Simulation summary

formula	symmetry	method	direct absorption onset at α = 1 μm⁻¹ [eV]	calculated optical absorption onset relative to Eg [eV]	direct absorption onset at α = 10 μm⁻¹ [eV]	direct absorption coefficient at 589 nm [per μm]	photovoltaic efficiency limit of a 0.5 μm film from direct optical transitions [%]
MnKSbI6	P312	r2SCAN+U+rVV10 shifted to the HSE06 gap	3.05	0.00	3.14	0.00	4.0